First-principles data

CaZnF5 in No. 15 by DFT-r2SCAN => Zn 3d electron count per atom (filled states) 9.6, occupied Zn 3d band center relative to the Fermi level -4.76 eV, F 2p electron count per atom (filled states) 5.7, occupied F 2p band center relative to the Fermi level -1.92 eV
α-trisilicon tetranitride by DFT-r2SCAN => G 145 GPa, Young's modulus E 362 GPa; vs experiment: Young's modulus 310 GPa (α, ceramic); Si3N4 (phase not stated): shear modulus 123 GPa (ceramic, hot-pressed)